{"formula": "Mn2LaGe2(104) surface", "sg": "I4/mmm", "xc": "r2SCAN meta-GGA", "work function [eV]": 3.59}
{"formula": "Sn2AuSb(10-10) surface", "sg": "R-3m", "case": "film thickness 7.3 Å", "xc": "OFR2", "work function [eV]": 4.25}
{"formula": "Al2AuTi3(131) surface", "sg": "Cmmm", "case": "Al2AuTi3 termination above Al2AuTi3", "xc": "r2SCAN meta-GGA", "work function [eV]": 4.32}
{"formula": "NdPt", "sg": "Pnma", "case": "(100) surface, ending in Nd over Pt", "xc": "r2SCAN meta-GGA", "work function [eV]": 2.26}
{"formula": "ordered Sr0.5Ca0.5GaN(001) surface", "sg": "P4mm", "case": "Sr termination above N", "xc": "r2SCAN meta-GGA", "work function [eV]": 1.17}
{"formula": "TiP2 (titanium diphosphide)", "sg": "Pnma", "case": "(210) surface plane", "xc": "r2SCAN meta-GGA", "work function [eV]": 4.45}
{"formula": "B2 RhMn(110) surface", "case": "RhMn termination above RhMn", "xc": "r2SCAN meta-GGA", "work function [eV]": 4.57}
{"formula": "CuPSe(100) surface", "sg": "Pnma", "case": "Se termination above Cu", "xc": "r2SCAN meta-GGA", "work function [eV]": 4.56}